According to r2SCAN, La2Pt4GeAs3 (space group P-4m2) has a volume of 19.7 Å³ per atom.